Calculated properties

| Compound | Symmetry | Method | Result |
|---|---|---|---|
| C$_{6}$H$_{20}$CoN$_{2}$O$_{12}$ | #2 | r²SCAN+U+rVV10 shifted to the HSE06 gap | refractive index at 589 nm (at 23° from a) 1.51; refractive index at 589 nm (at 26° from c) 1.62; refractive index at 589 nm (at 32° from b) 1.69 |
| Ca$_{3}$UN$_{4}$ | #13 | r²SCAN shifted to the HSE06 gap | refractive index at 589 nm (at 5° from a) 2.50; refractive index at 589 nm (along b) 2.62; refractive index at 589 nm (nearly perpendicular to the ab plane) 2.66 |
| C$_{11}$H$_{16}$ClNO$_{2}$ | #2 | r²SCAN+rVV10 shifted to the HSE06 gap | refractive index at 589 nm (at 31° from c) 1.59; refractive index at 589 nm (at 25° from a) 1.74; refractive index at 589 nm (at 45° from b) 1.83 |
| YSc$_{3}$(BO$_{3}$)$_{4}$ | #2 | r²SCAN shifted to the HSE06 gap | refractive index at 589 nm (at 30° from b) 1.78; refractive index at 589 nm (at 9° from a) 1.84; refractive index at 589 nm (at 45° from c) 1.84 |
| Rb$_{2}$SrU$_{2}$S$_{7}$ | #139 | r²SCAN+rVV10 shifted to the HSE06 gap | refractive index at 589 nm (across c) 2.93; refractive index at 589 nm (along c) 2.89 |
| C$_{2}$H$_{6}$TeSBr$_{4}$ | #2 | r²SCAN+rVV10 shifted to the HSE06 gap | refractive index at 589 nm (at 25° from c) 2.41; refractive index at 589 nm (at 13° from b) 2.53; refractive index at 589 nm (at 17° from a) 2.54 |
| Zn2NiF6 | C2/m | r²SCAN+U shifted to the HSE06 gap | refractive index at 589 nm (perpendicular to the ab plane) 1.51; refractive index at 589 nm (along a) 1.51; refractive index at 589 nm (along b) 1.53 |
| CsInPo$_{2}$ | #140 | r²SCAN+rVV10 shifted to the HSE06 gap | refractive index at 589 nm (across c) 3.51; refractive index at 589 nm (along c) 3.95 |
| Ba$_{2}$BeN$_{2}$ | #139 | r²SCAN shifted to the HSE06 gap | refractive index at 589 nm (across c) 2.54; refractive index at 589 nm (along c) 3.28 |
| Li$_{2}$CaAt$_{4}$ | #12 | r²SCAN+rVV10 shifted to the HSE06 gap | refractive index at 589 nm (at 7° from c) 2.23; refractive index at 589 nm (along b) 2.23; refractive index at 589 nm (nearly perpendicular to the bc plane) 2.24 |
| Ba$_{4}$Mg$_{3}$H$_{14}$ | #189 | r²SCAN shifted to the HSE06 gap | refractive index at 589 nm (across c) 1.99; refractive index at 589 nm (along c) 1.96 |
| Cs$_{3}$TmY$_{2}$Te$_{6}$ | #12 | r²SCAN+rVV10 shifted to the HSE06 gap | refractive index at 589 nm (perpendicular to the ab plane) 2.60; refractive index at 589 nm (along a) 2.78; refractive index at 589 nm (along b) 2.78 |